DFT results

Within DFT-r2SCAN, Sr2Rh3Si [R-3m] is found to have a real permittivity ε′ at 633 nm of -3.8 and an imaginary part of the dielectric constant at a wavelength of 633 nm of 21. Within DFT-r2SCAN, ZnPd3Sc2 [P-3m1] is found to have a real permittivity ε′ at 633 nm of -4.6 and an imaginary part of the dielectric constant at a wavelength of 633 nm of 5.5. AlPdBa [P4/nmm] was studied in r²SCAN+rVV10, where its real permittivity ε′ at 633 nm equals -10 and its imaginary part of the dielectric constant at a wavelength of 633 nm equals 13. Within DFT-r2SCAN, Dy2Cu2In [P4/mbm] is found to have a real permittivity ε′ at 633 nm of -2.0 and an imaginary part of the dielectric constant at a wavelength of 633 nm of 15. Within DFT-r2SCAN, Co2MnW [P4/mmm] is found to have a real permittivity ε′ at 633 nm of 15 and an imaginary part of the dielectric constant at a wavelength of 633 nm of 22. Al2La3Sr [Pmc2_1] was studied in DFT-r2SCAN, where its real permittivity ε′ at 633 nm equals -3.7 and its imaginary part of the dielectric constant at a wavelength of 633 nm equals 21. AlZrRh2 [Fm-3m] was studied in DFT-r2SCAN, where its real permittivity ε′ at 633 nm equals 2.8 and its imaginary part of the dielectric constant at a wavelength of 633 nm equals 15. Cu3MgSr2Sb4 [P-4m2] was studied in DFT-r2SCAN, where its real permittivity ε′ at 633 nm equals 12 and its imaginary part of the dielectric constant at a wavelength of 633 nm equals 8.2. Ga3Pd9Sr [C2/m] was studied in DFT-r2SCAN, where its real permittivity ε′ at 633 nm equals -4.2 and its imaginary part of the dielectric constant at a wavelength of 633 nm equals 19. Tb4Sb3 [I-43d] was studied in r²SCAN+rVV10, where its real permittivity ε′ at 633 nm equals 2.2 and its imaginary part of the dielectric constant at a wavelength of 633 nm equals 11. Within DFT-r2SCAN, Ta4CuTe4Se4 [F-43m] is found to have a real permittivity ε′ at 633 nm of 7.3 and an imaginary part of the dielectric constant at a wavelength of 633 nm of 6.9. Within DFT-r2SCAN, InTi3 [Pm-3m] is found to have a real permittivity ε′ at 633 nm of -6.8 and an imaginary part of the dielectric constant at a wavelength of 633 nm of 25. Within DFT-r2SCAN, Zn8AgY3 [R3m] is found to have a real permittivity ε′ at 633 nm of -10 and an imaginary part of the dielectric constant at a wavelength of 633 nm of 21. Within DFT-r2SCAN, InTi4N2S [P-6m2] is found to have a real permittivity ε′ at 633 nm of -1.8 and an imaginary part of the dielectric constant at a wavelength of 633 nm of 21. Within DFT-r2SCAN, Nb3Pd [Cmmm] is found to have a real permittivity ε′ at 633 nm of -13 and an imaginary part of the dielectric constant at a wavelength of 633 nm of 29. Cu3Pd2Ba [P6/mmm] was studied in DFT-r2SCAN, where its real permittivity ε′ at 633 nm equals -3.1 and its imaginary part of the dielectric constant at a wavelength of 633 nm equals 14. Mn2UGe2 [I4/mmm] was studied in DFT-r2SCAN, where its real permittivity ε′ at 633 nm equals 7.0 and its imaginary part of the dielectric constant at a wavelength of 633 nm equals 19. Within DFT-r2SCAN, NiCo7Si16 [Fm-3m] is found to have a real permittivity ε′ at 633 nm of 2.3 and an imaginary part of the dielectric constant at a wavelength of 633 nm of 4.4. Within DFT-r2SCAN, AlAg5Mg6 [Immm] is found to have a real permittivity ε′ at 633 nm of -26 and an imaginary part of the dielectric constant at a wavelength of 633 nm of 23. Within DFT-r2SCAN, AuAg3Sr [Cmcm] is found to have a real permittivity ε′ at 633 nm of -9.0 and an imaginary part of the dielectric constant at a wavelength of 633 nm of 12. Pd2YGeSi [I4mm] was studied in DFT-r2SCAN, where its real permittivity ε′ at 633 nm equals -5.0 and its imaginary part of the dielectric constant at a wavelength of 633 nm equals 11. Within DFT-r2SCAN, HgPd5P [P4/mmm] is found to have a real permittivity ε′ at 633 nm of -4.3 and an imaginary part of the dielectric constant at a wavelength of 633 nm of 22. Zr5Pd [P4/mmm] was studied in DFT-r2SCAN, where its real permittivity ε′ at 633 nm equals -7.7 and its imaginary part of the dielectric constant at a wavelength of 633 nm equals 22. Within DFT-r2SCAN, ScPtAl2 [Cmcm] is found to have a real permittivity ε′ at 633 nm of -2.7 and an imaginary part of the dielectric constant at a wavelength of 633 nm of 19.